1. SrBeI4 in I41/a: r2SCAN unit-cell volume 871.0 Å³, number of formula units Z 4, volume per atom 36.29 Å³
2. Bi4 Ti1 Zr3 in P3m1: PBEsol unit-cell volume 201.1 Å³, number of formula units Z 1
3. Be4 Ni1 Ti1 in F-43m: r2SCAN unit-cell volume (Z = 4) 230.9 Å³, volume per atom 9.620 Å³
4. Al1 Bi8 Ga7 in F-43m: r2SCAN unit-cell volume 2056 Å³, number of atoms in the cell 64